Simulation summary

According to r2SCAN, Na$_2$Mo$_2$O$_7$ (disodium dimolybdate) (Cmce) has an average on-site force constant of Na of 44 N/m, an average on-site force constant of Mo of 873 N/m and an average on-site force constant of O of 261 N/m. According to PET-OMat-S (machine-learned potential), Nb5WCo4 (P4/mmm) (remark: doubtful: it relaxed to a cell whose proportions differ from the given one's by over 8%; without LO-TO splitting) has an ω$_{max}$(Γ) of 240 cm^-1. At the r2SCAN level, the (100) surface of Ba3GeO5 (I4/mcm) (ending in Ba over 2 O) shows a directionally averaged tensile surface stress of 0.4 N/m. At the r2SCAN level, 3R-LaCuO$_2$ (absolute temperature 600 K) shows a phononic part of the thermal conductivity of 6.0 W/(m·K), an isotopically pure lattice thermal conductivity of 6.0 W/(m·K), a lattice thermal conductivity including grain-boundary scattering (100 nm grains) of 3.4 W/(m·K), a lattice thermal diffusivity of 2.7 mm²/s, a constant-volume heat capacity of 2.18 MJ/(m³ K) and a heat-capacity-weighted anharmonic phonon linewidth as a percentage of frequency of 6.3. According to r2SCAN+rVV10, C7H11NO4 (P21) has a C$_{11}$ of 22.6 GPa, a C$_{12}$ of 13.3 GPa, a C$_{13}$ of 15.2 GPa, a C$_{22}$ of 54.6 GPa, a C$_{23}$ of 12.3 GPa and a C$_{33}$ of 35.5 GPa. At the r2SCAN+rVV10 level, CaHfBi (P4/nmm) shows a DOS at the Fermi level of 0.29 per eV per atom. According to M06-SX, Ti$_2$TaRe$_3$ (P3m1) has a calculated band gap of 0.00 eV. According to r2SCAN, V$_5$Mo$_2$Al$_2$ (P$\bar{1}$) has a V 3d partial density of states at the Fermi level per eV per V atom of 1.04, a Mo 4d partial density of states at the Fermi level per eV per Mo atom of 0.47 and an Al 3p partial density of states at the Fermi level per eV per Al atom of 0.19.